Simulation summary

r2SCAN shifted to the HSE06 gap gives CaCrTeO6 (P-31c) a refractive index extrapolated to infinite wavelength of 1.98, an electronic contribution to the dielectric constant of 3.92, a RI at 589 nm of 2.05, a long-wavelength birefringence of 0.195, a double refraction for 589 nm light of 0.255 and an Abbe's number of 13.

r2SCAN+rVV10 predicts that Y3Se2S2 (C2/m) has an interband part of Im ε(ω) at a photon energy of 3 eV of 0.75 and an interband part of Im ε(ω) at a photon energy of 5 eV of 5.7.

r²SCAN predicts that Na₂MnCr₂Se₆ (No. 12) has an energy above the convex hull of 3 meV per atom, an E_coh of 3.49 eV atom⁻¹ and a density ρ of 4.61 g/cm³.

PBEsol predicts that Fe8Co (I4/mmm) has a current-weighted electron mean free path at 300 K of 12 nm and a current spin polarization (majority spin positive) of 35 %.

r²SCAN predicts that Y₃Mg₃Ir₂Pd (101̄0) (No. 189) (Y-terminated, with Ir beneath) has a surface energy γ of 1.25 J/m^2.

r²SCAN gives Li₅TaO₅ (No. 12) an electronic contribution to the dielectric constant of 3.39, a vibrational part of the static dielectric constant of 16.8, a n of 1.84, a n_max − n_min of 0.074, a sub-gap reflectivity R of 0.088 and an optical polarizability of 11.3 Å³ per formula unit.

r2SCAN with HSE06 band edges predicts that a vacancy on the O sublattice in H-type lanthanum disilicate (Wyckoff site 2i, x = 0.06, y = 0.98, z = 0.15) (remark: further charges may be stable) has a no-phonon line energy for electron trapping by the defect in charge state +1 of 3.45 eV, a relaxation energy for electron capture in charge state +1 of 1.39 eV, a mean energy of the phonons coupled to electron capture by a center of charge +1 of 67 meV, a S (Huang–Rhys, lower bound) for e⁻ capture at q = +1 of 20.9, a classical barrier height E_b for radiationless electron capture at defect charge +1 of 0.76 eV and an emission maximum assuming radiative electron capture by a center of charge +1 of 2.06 eV.

MACE-MPA-0 (machine-learned potential) predicts that NiF3 (R-3c) (on the lattice of PdF3) has a frequency of the lowest Γ-point optical mode (negative values denote imaginary frequencies) of 64.60 cm-1.

r2SCAN+rVV10 gives Sr₃Pd₂Sb₄ (001) (No. 12) (Sb-terminated, with Sr beneath) a surface energy γ of 0.76 J/m^2.

r²SCAN predicts that Sr₂NiRuZn₆ (No. 166) has a L* value of 74, an a* coordinate in CIELAB color space of -2, a b* coordinate in CIELAB colour space of 2 and a C* (CIELAB color) of 3.

r²SCAN gives YAu2Ga2 (I4/mmm) a Drude plasma energy ħΩ_p of 6.00 eV, an RMS Fermi velocity of 7.98 ×10⁵ m/s, a figure of merit ρ_0λ of 11.6 ×10⁻¹⁶ Ω m², a min. plasma freq. of 4.86 eV, an ω_p,max of 6.50 eV and a resistivity scaling figure of merit ρλ for the best axis of 10.0 ×10⁻¹⁶ Ω m².

r2SCAN+U predicts that Ni₅VO₄(BO₃)₂ (No. 26) has an orbital-resolved DOS at E_F for Ni 3d (eV⁻¹ per Ni atom) of 0.15, an orbital-resolved DOS at E_F for V 3d (eV⁻¹ per V atom) of 0.61, an orbital-resolved DOS at E_F for B 2p (eV⁻¹ per B atom) of 0.006 and an orbital-resolved DOS at E_F for O 2p (eV⁻¹ per O atom) of 0.14.

WC predicts that AlBP2 (Pmc21) (remark: doubtful: it includes the strain energy of another functional's geometry) has a ΔH_mix relative to BP (P63mc) and AlP (P63mc) of 207.6 meV per atom.

r2SCAN with HSE06 band edges gives a Li-for-Be substitution in wurtzite beryllium selenide (optimal growth conditions for forming the defect) (remark: further charges may be stable) a formation energy (charge 0, Fermi level at VBM) of 1.47 eV and a formation energy (charge -1, Fermi level at VBM) of 1.69 eV.

r2SCAN+rVV10 gives ZnMnGa₄Se₈ (No. 81) (T = 300 K) an a-axis lattice thermal conductivity of 6.0 W/(m·K), a b-axis lattice thermal conductivity of 6.0 W/(m·K) and a κ_lat (c axis) of 7.7 W/(m·K).

r²SCAN gives TaCr₂B₆ (No. 191) (remark: metallic, and in good metals electrons carry most of the heat) a bulk/shear modulus ratio of 1.16, a longitudinal acoustic velocity of 8.35 km s⁻¹, a shear-wave speed c_s of 5.28 km s⁻¹, an average sound speed v_avg of 5.81 km s⁻¹, a Debye temperature of 852 K and a minimum lattice thermal conductivity of 2.6 W/(m·K).